Simulation summary

formula, symmetry, case, theory, remark, result
baddeleyite-type HfO₂, -, S substitutional on O next to a Ta substitutional on Hf, HSE06, some electrons of S_O–Ta_Hf(-2) may be the host's own; a level of S_O–Ta_Hf may be missing, E(−1/−2) - E_VBM 5.61 eV; E_CBM - E(−1/−2) 0.08 eV
YCuOSe, P4/nmm, F on Se's site, r2SCAN with HSE06 band edges, further charges may be stable, E(+1/−1) - E_VBM 1.09 eV; E_CBM - E(+1/−1) 1.33 eV